Formula & Space group & Case & Method & Theoretical band gap [eV] & lab value \\
\hline
TeSe$_{2}$O$_{6}$ & R3 & - & GW (G0W0@r²SCAN) & 2.72 & - \\
Rb$_{4}$OBrCl & Cmcm & - & HSE & 1.70 & - \\
ScCrCl$_{6}$ & C2 & - & r²SCAN+U+rVV10 & 2.82 & - \\
In$_{2}$Ga$_{5}$P$_{6}$Sb & R3m & - & GGA-PBEsol & 0.00 & - \\
MgMn$_{4}$S$_{3}$Se$_{2}$ & R3m & on the lattice of MgCd4S3Se2 & HSE12 & 1.99 & - \\
Y$_{3}$ZnIn$_{2}$ & P4/mmm & - & GGA-PBEsol & 0.00 & - \\
La$_{2}$ZnS$_{4}$ & P2$_{1}$/m & - & r²SCAN & 1.09 & - \\
MgZn4Se4Te & Imm2 & -2.4% biaxial strain in the (001) plane & mBJ & 2.37 & - \\
C3S8 & P-1 & - & rev-vdW-DF2 & 1.26 & - \\
C$_{9}$H$_{10}$N$_{4}$O$_{3}$ & P-1 & - & HSE & 3.90 & - \\
C$_{8}$H$_{4}$N$_{2}$ & P2$_{1}$/c & - & HSE06+D3 & 4.35 & - \\
BiSb$_{3}$S$_{6}$ & Pmc2$_{1}$ & - & HSE & 1.77 & - \\
In$_{2}$SeS & Cm & - & PBEsol+D3 & 1.08 & - \\
PtSi$_{3}$P$_{2}$ & P1 & - & HSE & 1.02 & - \\
Co$_{3}$Ni$_{12}$Rh & P4/mmm & - & HSE & 0.00 & - \\
Sr$_{4}$Ru$_{3}$O$_{12}$ & Pmn2$_{1}$ & - & HSE & 0.00 & - \\
Bi(BF4)3 & P63/m & - & HSE & 7.96 & - \\
Y$_{2}$Mo$_{0.75}$Ti$_{1.25}$O$_{7}$ & I4$_{1}$/a & substitutionally disordered alloy & HSE & 1.62 & - \\
Ga$_{4}$SnS$_{7}$ & Pc & on the r2SCAN structure & TASK & 3.49 & band gap 3.1 eV (monoclinic) \\
Ga5Al3N7As & P3m1 & - & TASK & 0.00 & - \\
LuAlO$_{3}$ & P2$_{1}$/m & on the lattice of ScAlO3 & Hartree-Fock & 14.88 & - \\
ZrGeO$_{4}$ & Cmmm & - & DD-r²SCANH & 3.77 & - \\
V6CrFe2 & P-3m1 & - & r²SCAN & 0.00 & - \\
K2U2NpS6 & C2/m & - & HSE & 0.42 & - \\